DFT results

| compound | symmetry | theory | remark | total spin moment [μB/formula unit] |
|---|---|---|---|---|
| U<sub>3</sub>Ru<sub>2</sub>RhSn<sub>3</sub> | P-6 | PBEsol+SOC | another spin order may be lower | 4.03 |